First-principles data

Task: estimate the HSE06 + spin-orbit coupling result for p-type carriers in wurtzite indium monoantimonide in #186.
Answer: Seebeck coefficient α for a doping density of 1e+18/cm³ at 300 K 296 μV/K, Seebeck coefficient α for a doping density of 1e+19/cm³ at 300 K 160 μV/K and Seebeck coefficient α for a doping density of 1e+20/cm³ at 300 K 71 μV/K

Task: estimate the HSE06 + spin-orbit coupling result for holes in LuCuO2 in R-3m.
Answer: Seebeck coefficient α for a doping density of 1e+18/cm³ at 300 K 771 μV/K, Seebeck coefficient α for a doping density of 1e+19/cm³ at 300 K 572 μV/K, Seebeck coefficient α for a doping density of 1e+20/cm³ at 300 K 374 μV/K and Seebeck coefficient α for a doping density of 1e+21/cm³ at 300 K 179 μV/K

Task: estimate the r2SCAN + spin-orbit coupling result for holes in Zn2(AsO4)(OH) in P-1.
Answer: Seebeck coefficient α for a doping density of 1e+18/cm³ at 300 K 726 μV/K, Seebeck coefficient α for a doping density of 1e+19/cm³ at 300 K 528 μV/K, Seebeck coefficient α for a doping density of 1e+20/cm³ at 300 K 330 μV/K and Seebeck coefficient α for a doping density of 1e+21/cm³ at 300 K 142 μV/K

Q: What does HSE06 + spin-orbit coupling give for p-type carriers in yttrium silver telluride YAgTe2 in #113?
A: The Seebeck coefficient α for a doping density of 1e+18/cm³ at 300 K is 388 μV/K, the Seebeck coefficient α for a doping density of 1e+19/cm³ at 300 K is 214 μV/K, the Seebeck coefficient α for a doping density of 1e+20/cm³ at 300 K is 95 μV/K and the Seebeck coefficient α for a doping density of 1e+21/cm³ at 300 K is 32 μV/K.

Task: estimate the r2SCAN + spin-orbit coupling result for electrons in ZnAlF5 in Immm.
Answer: Seebeck coefficient α for a doping density of 1e+18/cm³ at 300 K -420 μV/K, Seebeck coefficient α for a doping density of 1e+19/cm³ at 300 K -228 μV/K and Seebeck coefficient α for a doping density of 1e+20/cm³ at 300 K -77 μV/K

Q: What does r2SCAN + spin-orbit coupling give for electron carriers in gallium orthoniobate in #13?
A: The Seebeck coefficient α for a doping density of 1e+18/cm³ at 300 K is -595 μV/K, the Seebeck coefficient α for a doping density of 1e+19/cm³ at 300 K is -398 μV/K, the Seebeck coefficient α for a doping density of 1e+20/cm³ at 300 K is -213 μV/K and the Seebeck coefficient α for a doping density of 1e+21/cm³ at 300 K is -103 μV/K.

Q: What does HSE06 + spin-orbit coupling give for electron carriers in barium yttrium silver sulfide Ba2YAg5S6 in #12?
A: The Seebeck coefficient α for a doping density of 1e+18/cm³ at 300 K is -432 μV/K, the Seebeck coefficient α for a doping density of 1e+19/cm³ at 300 K is -241 μV/K and the Seebeck coefficient α for a doping density of 1e+20/cm³ at 300 K is -92 μV/K.

Q: What does r2SCAN + spin-orbit coupling give for electrons in Ba2SrO3 in P-3m1?
A: The Seebeck coefficient α for a doping density of 1e+18/cm³ at 300 K is -520 μV/K, the Seebeck coefficient α for a doping density of 1e+19/cm³ at 300 K is -323 μV/K, the Seebeck coefficient α for a doping density of 1e+20/cm³ at 300 K is -143 μV/K and the Seebeck coefficient α for a doping density of 1e+21/cm³ at 300 K is -37 μV/K.

Task: estimate the HSE06 + spin-orbit coupling result for electron carriers in Ba-Ca-Bi compound Ba2Ca3Bi4 in #14.
Answer: Seebeck coefficient α for a doping density of 1e+18/cm³ at 300 K -462 μV/K, Seebeck coefficient α for a doping density of 1e+19/cm³ at 300 K -274 μV/K, Seebeck coefficient α for a doping density of 1e+20/cm³ at 300 K -129 μV/K and Seebeck coefficient α for a doping density of 1e+21/cm³ at 300 K -63 μV/K

Q: What does r2SCAN + spin-orbit coupling give for p-type carriers in barium divanadate in #2 (remark: The holes are so heavy that they may hop rather than move in bands, which the calculation assumes)?
A: The Seebeck coefficient α for a doping density of 1e+18/cm³ at 300 K is 726 μV/K, the Seebeck coefficient α for a doping density of 1e+19/cm³ at 300 K is 528 μV/K, the Seebeck coefficient α for a doping density of 1e+20/cm³ at 300 K is 329 μV/K and the Seebeck coefficient α for a doping density of 1e+21/cm³ at 300 K is 126 μV/K.

Q: What does r2SCAN + spin-orbit coupling give for p-type carriers in sodium zinc zirconium fluoride NaZnZr2F11 in #12?
A: The Seebeck coefficient α for a doping density of 1e+18/cm³ at 300 K is 736 μV/K, the Seebeck coefficient α for a doping density of 1e+19/cm³ at 300 K is 538 μV/K, the Seebeck coefficient α for a doping density of 1e+20/cm³ at 300 K is 339 μV/K and the Seebeck coefficient α for a doping density of 1e+21/cm³ at 300 K is 139 μV/K.

Q: What does HSE06 + spin-orbit coupling give for p-type carriers in magnesium mercury selenide Mg3HgSe4 in #31?
A: The Seebeck coefficient α for a doping density of 1e+18/cm³ at 300 K is 563 μV/K, the Seebeck coefficient α for a doping density of 1e+19/cm³ at 300 K is 368 μV/K, the Seebeck coefficient α for a doping density of 1e+20/cm³ at 300 K is 187 μV/K and the Seebeck coefficient α for a doping density of 1e+21/cm³ at 300 K is 54 μV/K.

Q: What does r2SCAN + spin-orbit coupling give for electron carriers in praseodymium pentaphosphide in #11 (remark: The undoped crystal's own electrons and holes change the coefficient by 10 μV/K or more up to 10¹⁸ per cm³ at 300 K, up to 10¹⁹ at 600 K and up to 10²⁰ at 900 K, and the second set's often at heavier doping and lower temperature too. Those values hang on the gap, and on giving electrons and holes the same relaxation time. r2SCAN usually makes a gap too narrow. In the DFT code and without spin-orbit coupling, HSE06 gives these bands a gap of 0.53 eV)?
A: The Seebeck coefficient α for a doping density of 1e+18/cm³ at 300 K is -202 μV/K, the Seebeck coefficient α for a doping density of 1e+19/cm³ at 300 K is -220 μV/K and the Seebeck coefficient α for a doping density of 1e+20/cm³ at 300 K is -70 μV/K.

Task: estimate the r2SCAN + spin-orbit coupling result for electrons in Ba3In2O5Cl2 in I4/mmm.
Answer: Seebeck coefficient α for a doping density of 1e+18/cm³ at 300 K -365 μV/K, Seebeck coefficient α for a doping density of 1e+19/cm³ at 300 K -180 μV/K and Seebeck coefficient α for a doping density of 1e+20/cm³ at 300 K -57 μV/K

Task: estimate the HSE06 + spin-orbit coupling result for holes in Ba2ScSbO6 in Fm-3m.
Answer: Seebeck coefficient α for a doping density of 1e+18/cm³ at 300 K 734 μV/K, Seebeck coefficient α for a doping density of 1e+19/cm³ at 300 K 536 μV/K, Seebeck coefficient α for a doping density of 1e+20/cm³ at 300 K 339 μV/K and Seebeck coefficient α for a doping density of 1e+21/cm³ at 300 K 154 μV/K

Task: estimate the HSE06 + spin-orbit coupling result for electron carriers in strontium zirconium nitride SrZrN2 in #166.
Answer: Seebeck coefficient α for a doping density of 1e+18/cm³ at 300 K -464 μV/K, Seebeck coefficient α for a doping density of 1e+19/cm³ at 300 K -270 μV/K, Seebeck coefficient α for a doping density of 1e+20/cm³ at 300 K -104 μV/K and Seebeck coefficient α for a doping density of 1e+21/cm³ at 300 K -26 μV/K

Q: What does HSE06 + spin-orbit coupling give for electron carriers in cubic indium monophosphide in #216?
A: The Seebeck coefficient α for a doping density of 1e+18/cm³ at 300 K is -192 μV/K and the Seebeck coefficient α for a doping density of 1e+19/cm³ at 300 K is -61 μV/K.

Q: What does HSE06 + spin-orbit coupling give for electrons in TlSbP2S6 in P21?
A: The Seebeck coefficient α for a doping density of 1e+18/cm³ at 300 K is -534 μV/K, the Seebeck coefficient α for a doping density of 1e+19/cm³ at 300 K is -341 μV/K, the Seebeck coefficient α for a doping density of 1e+20/cm³ at 300 K is -178 μV/K and the Seebeck coefficient α for a doping density of 1e+21/cm³ at 300 K is -66 μV/K.

Q: What does r2SCAN + spin-orbit coupling give for p-type carriers in bismuth molybdenum oxide Bi6MoO12 in #148?
A: The Seebeck coefficient α for a doping density of 1e+18/cm³ at 300 K is 542 μV/K, the Seebeck coefficient α for a doping density of 1e+19/cm³ at 300 K is 347 μV/K, the Seebeck coefficient α for a doping density of 1e+20/cm³ at 300 K is 172 μV/K and the Seebeck coefficient α for a doping density of 1e+21/cm³ at 300 K is 66 μV/K.

Task: estimate the r2SCAN + spin-orbit coupling result for p-type carriers in ScAlTeO6 in #163.
Answer: Seebeck coefficient α for a doping density of 1e+18/cm³ at 300 K 783 μV/K, Seebeck coefficient α for a doping density of 1e+19/cm³ at 300 K 585 μV/K, Seebeck coefficient α for a doping density of 1e+20/cm³ at 300 K 387 μV/K and Seebeck coefficient α for a doping density of 1e+21/cm³ at 300 K 196 μV/K

Q: What does r2SCAN + spin-orbit coupling give for electron carriers in Ag2HgSnTeSe3 in #8 (remark: The undoped crystal's own electrons and holes change the coefficient by 10 μV/K or more up to 10¹⁸ per cm³ at 300 K, up to 10¹⁹ at 600 K and up to 10¹⁹ at 900 K, and the second set's often at heavier doping and lower temperature too. Those values hang on the gap, and on giving electrons and holes the same relaxation time. r2SCAN can close a real gap. HSE06 gives these bands a gap of 0.23 eV)?
A: The Seebeck coefficient α for a doping density of 1e+18/cm³ at 300 K is -60 μV/K, the Seebeck coefficient α for a doping density of 1e+19/cm³ at 300 K is -64 μV/K and the Seebeck coefficient α for a doping density of 1e+20/cm³ at 300 K is -42 μV/K.

Task: estimate the HSE06 + spin-orbit coupling result for p-type carriers in copper indium ditelluride in #122.
Answer: Seebeck coefficient α for a doping density of 1e+18/cm³ at 300 K 431 μV/K, Seebeck coefficient α for a doping density of 1e+19/cm³ at 300 K 241 μV/K, Seebeck coefficient α for a doping density of 1e+20/cm³ at 300 K 88 μV/K and Seebeck coefficient α for a doping density of 1e+21/cm³ at 300 K 27 μV/K

Task: estimate the HSE06 + spin-orbit coupling result for electrons in KLaPdO3 in C2/m.
Answer: Seebeck coefficient α for a doping density of 1e+18/cm³ at 300 K -575 μV/K, Seebeck coefficient α for a doping density of 1e+19/cm³ at 300 K -377 μV/K, Seebeck coefficient α for a doping density of 1e+20/cm³ at 300 K -186 μV/K and Seebeck coefficient α for a doping density of 1e+21/cm³ at 300 K -49 μV/K

Q: What does r2SCAN + spin-orbit coupling give for electron carriers in silver cadmium aluminum telluride AgCd2AlTe4 in #121?
A: The Seebeck coefficient α for a doping density of 1e+18/cm³ at 300 K is -224 μV/K, the Seebeck coefficient α for a doping density of 1e+19/cm³ at 300 K is -78 μV/K and the Seebeck coefficient α for a doping density of 1e+20/cm³ at 300 K is -23 μV/K.